First-principles data

At the r2SCAN+rVV10 level, Cs₂SnAs₂ [Ibam] shows a hull distance of 0.0 meV per atom, a cohesive energy of 2.83 eV per atom, a crystallographic density D_x of 4.52 g/cm3 and a SOC-corrected formation energy of -0.597 eV per atom. According to r2SCAN+U, FeO [C2/c] has a hull distance of 10 meV per atom and a crystallographic density D_x of 5.79 g/cm3. Measurements on FeO (cubic, Fm-3m) find a density of 5700 kg/m³ (298 K). At the r2SCAN+rVV10 level, C₆H₄O₂NBr [P-1] shows a hull distance of 504 meV per atom, a cohesive energy of 4.88 eV per atom and a crystallographic density D_x of 2.12 g/cm3. According to r2SCAN+rVV10, SmSI [R-3m] (remark: 4f levels left out) has a hull distance of 0.0 meV per atom, a crystallographic density D_x of 5.25 g/cm3 and a SOC-corrected formation energy of -2.072 eV per atom. Experiment gives it a density of 5.25 g/cm³ (rhombohedral, direct density measurement).